Computed values

[GAM] Co4Pd in Immm: volume of the unit cell = 122.1 Å³, number of formula units Z = 2
[PBEsol] MgSnN2 in R3m: unit cell volume (hexagonal axes) = 168.9 Å³, number of atoms in the cell = 12
[r2SCAN] Hf2CBi in R-3m: unit cell volume (hexagonal axes) = 220.4 Å³, number of atoms in the cell = 12, volume per atom = 18.37 Å³
[PBE] SnGe2S2O4 in P1: unit cell volume (9 atoms) = 168.4 Å³